Calculated properties

| Crystal | Space group | Method | Remark | Result |
|---|---|---|---|---|
| La5In3Br | P63/mcm | DFT (r2SCAN) | - | volume of the conventional unit cell 582.5 Å³; number of formula units Z 2 |
| Al2InN3 | I4/mmm | PET-OMAD-S (machine-learned potential) | - | volume of the conventional unit cell (Z = 2) 119.4 Å³ |
| Mg3CuO4 | Pm-3m | r2SCAN-L | - | volume of the conventional unit cell (8 atoms) 74.00 Å³ |
| NbCo3S4 | P-43m | DFT (r2SCAN) | not the ground state; doubtful: the cells may be in different spin or electronic states, so their differences needn't come from the stated change | volume of the conventional unit cell 154.2 Å³; number of atoms in the cell 8 |
| TaNbP2 | Imm2 | PW91 | - | volume of the conventional unit cell 128.3 Å³; number of formula units Z 2 |
| YScCSe | P63mc | DFT (r2SCAN) | - | volume of the conventional unit cell 146.7 Å³; number of atoms in the cell 8 |
| CaThN2 | I41/amd | r2SCAN+rVV10 | - | volume of the conventional unit cell (Z = 4) 265.4 Å³ |
| TiTaIr2 | Pm | r2SCAN+SOC | - | volume of the conventional unit cell (4 atoms) 62.82 Å³; volume per atom 15.70 Å³ |
| KCuNiF5 | Imma | PBE+U | - | volume of the conventional unit cell (Z = 4) 465.0 Å³ |
| AgCuF3 | I4/mmm | DFT (r2SCAN) | - | volume of the conventional unit cell 251.0 Å³; number of formula units Z 4 |
| Sc7Hf4Co4 | Fm-3m | DFT (PBE) | - | volume of the conventional unit cell 2279 Å³; number of atoms in the cell 120 |
| wurtzite GaSb | P63mc | DFT (r2SCAN) | - | volume of the conventional unit cell (4 atoms) 115.3 Å³ |
| Na2TeO3 | P21/c | r2SCAN+rVV10 | - | volume of the conventional unit cell (24 atoms) 334.8 Å³ |
| HfSiC2 | Cm | DFT (PBEsol) | - | volume of the conventional unit cell 309.7 Å³; number of formula units Z 6; volume per atom 12.90 Å³ |
| CNS2F5 | P-1 | r2SCAN+rVV10 | - | volume of the conventional unit cell (Z = 2) 259.6 Å³ |
| CaYHg2 | Fm-3m | DFT (r2SCAN) | - | volume of the conventional unit cell 410.1 Å³; number of atoms in the cell 16 |
| TiWO5 | Amm2 | DFT (PBEsol) | - | volume of the conventional unit cell (14 atoms) 181.1 Å³; volume per atom 12.94 Å³ |
| KBa2Ti2H3O4 | I4/mmm | DFT (r2SCAN) | - | volume of the conventional unit cell (Z = 2) 353.0 Å³; volume per atom 14.71 Å³ |
| FePdSe4 | P21/c | DFT (PBEsol) | - | volume of the conventional unit cell 206.7 Å³; number of atoms in the cell 12; volume per atom 17.22 Å³ |
| YScIn2N4 | I-4m2 | DFT (r2SCAN) | - | volume of the conventional unit cell 207.0 Å³; number of formula units Z 2 |
| Cs2YbMgBi2 | P-4m2 | r2SCAN+rVV10 | - | volume of the conventional unit cell (Z = 1) 242.8 Å³; volume per atom 40.46 Å³ |
| HfZrAg2 | P4mm | DFT (PBEsol) | - | volume of the conventional unit cell 76.39 Å³; number of formula units Z 1 |
| ZrGeTe3 | Pnma | DFT (r2SCAN) | - | volume of the conventional unit cell 672.4 Å³; number of atoms in the cell 20 |
| Cs3Nb2AsSe11 | Cc | r2SCAN+D3 | - | volume of the conventional unit cell (Z = 4) 2137 Å³; volume per atom 31.43 Å³ |
| IrZn2 | P4/mmm | DFT (r2SCAN) | - | volume of the conventional unit cell 50.16 Å³; number of formula units Z 1 |
| AgCuPdSb | F-43m | PET-MAD-S 1.6 (machine-learned potential) | - | volume of the conventional unit cell (16 atoms) 269.9 Å³ |
| Sr2AlAsO6 | Fm-3m | MACE-MPA-0 (machine-learned potential) | - | volume of the conventional unit cell 444.9 Å³; number of atoms in the cell 40; volume per atom 11.12 Å³ |
| Sb2OSeS | C2/m | r2SCAN+rVV10 | - | volume of the conventional unit cell (Z = 4) 457.0 Å³ |
| Na4HgP2 | R-3m | DFT (PBEsol) | - | volume of the conventional unit cell (hexagonal axes) 543.7 Å³; number of formula units Z 3 |
| W2TiRuO8 | P2/m | DFT (PBEsol) | - | volume of the conventional unit cell 129.0 Å³; number of atoms in the cell 12 |
| Ca4Ir3RhAg2 | Cm | DFT (PBEsol) | - | volume of the conventional unit cell (20 atoms) 415.4 Å³ |
| MgCuF4 | P21/c | BEEF-vdW | - | volume of the conventional unit cell 143.3 Å³; number of formula units Z 2 |